{"formula": "PbBiO2I (lead bismuth oxyiodide)", "sg": "No. 63", "xc": "r2SCAN meta-GGA", "number of 6s electrons per lead atom in filled states": 1.9, "Pb 6s-band center vs. VBM (occupied states) [eV]": -5.82, "number of 6p electrons per lead atom in filled states": 1.1, "Pb 6p-band center vs. VBM (occupied states) [eV]": -2.92, "number of 6s electrons per bismuth atom in filled states": 1.7, "Bi 6s-band center vs. VBM (occupied states) [eV]": -8.72}
{"formula": "Bi2FeSbO8", "sg": "No. 65", "xc": "r²SCAN+U", "magnitude of ms(Fe) with SOC [μ_B]": 3.92, "spin contribution to the total magnetic moment with SOC [μB per formula unit]": 4.36}
{"formula": "C12H36AlCl3O6S6", "sg": "R-3", "xc": "r²SCAN+rVV10", "conduction-band density-of-states effective mass [mₑ]": 7.0, "NC (300 K) [per cm³]": 4.6e+20, "energy separation to the next conduction band [eV]": 0.47, "effective mass of a hole (m*h) [mₑ]": 20, "valence band DOS mass [mₑ]": 19, "NV (300 K) [per cm³]": 2e+21}
{"formula": "Ca4HfN4", "sg": "No. 2", "xc": "r2SCAN meta-GGA", "remark": "without LO-TO splitting", "highest Γ-point phonon frequency [cm-1]": 708}
{"formula": "delafossite copper aluminum dioxide", "sg": "No. 166", "case": "silicon substitutional on aluminum, at the allowed chemical potentials that minimize its formation energy", "xc": "r²SCAN with HSE06 band edges", "defect formation energy of the +1 charge state for EF at the valence band edge [eV]": 0.25, "defect formation energy of the 0 charge state for EF at the valence band edge [eV]": 3.62, "defect formation energy of the -1 charge state for EF at the valence band edge [eV]": 7.34}
{"formula": "Y2InSi2", "sg": "No. 127", "xc": "r2SCAN meta-GGA", "C_abs/V of a small sphere in water (400–700 nm) [μm²/μm³]": 12, "C_abs/V of a small sphere in water (700–1350 nm) [μm²/μm³]": 5.0}
{"formula": "CsRbKAuPb3Sn", "sg": "No. 11", "xc": "r²SCAN+rVV10", "cell volume per atom [Å3/atom]": 39.0}
{"formula": "HfTaC2", "sg": "No. 166", "xc": "r²SCAN, intrinsic part, bands filled at 300 K", "spin Hall conductivity (r2SCAN) [ħ/e S/cm]": -254, "unconventional spin Hall conductivity (r²SCAN, spin polarisation along the spin flow) [ħ/e S/cm]": 41}
{"formula": "SrNbSbO6", "sg": "P-31c", "xc": "r2SCAN meta-GGA", "dE_g/dP [meV/GPa]": 16.2, "calculated band gap volume deformation potential [eV]": -1.40, "B [GPa]": 86.5}
{"formula": "Al2Cu3Ge", "sg": "No. 166", "xc": "r²SCAN+SOC", "electronic density of states near the Fermi level (within about 0.2 eV) [states/eV per atom]": 0.348}
{"formula": "In-on-Ge or In-on-Si substitutional defect at the interface of SiO2 on (001) Si0.5Ge0.5", "case": "2D concentration of 1.62×10¹⁴ atoms per cm²", "xc": "HSE06 hybrid DFT", "remark": "energies inside the insulator are largely the cost of charging the slab; an idealized interface; this method failed its lab check", "site energy when replacing silicon in the interior of Si0.5Ge0.5, with the main interface site taken as zero [eV]": 0.21, "energy on the Si site in the third Si0.5Ge0.5 atomic layer relative to the main interface site [eV]": 0.00, "energy on the Ge site in the third Si0.5Ge0.5 atomic layer relative to the main interface site [eV]": 0.10}
{"formula": "MnGaAl", "sg": "No. 38", "xc": "r2SCAN meta-GGA", "modulus of elasticity in shear [GPa]": 65.8, "Young's modulus [GPa]": 160, "Poisson's ratio": 0.21, "mass density [g/cm^3]": 5.16, "B [GPa]": 90.3, "Ranganathan–Ostoja-Starzewski anisotropy index": 1.7}
{"formula": "Rb2KNbOF5", "sg": "No. 107", "xc": "HSE06 hybrid DFT", "calculated band gap [eV]": 2.88}
{"formula": "Tl2PbGeBr6", "sg": "No. 14", "xc": "r²SCAN+rVV10", "formation energy relative to the convex hull [meV/atom]": 31, "cohesive energy per atom [eV atom⁻¹]": 2.94, "mass density [g/cm^3]": 5.96, "formation energy with SOC [eV atom⁻¹]": -0.797}
{"formula": "SrAgGe", "sg": "Imm2", "xc": "r2SCAN meta-GGA", "cell volume per atom [Å3/atom]": 23.9}
{"formula": "Ta2RhGa3", "sg": "No. 194", "xc": "r2SCAN meta-GGA", "density of states at the Fermi level with spin-orbit coupling [per eV per atom]": 0.50}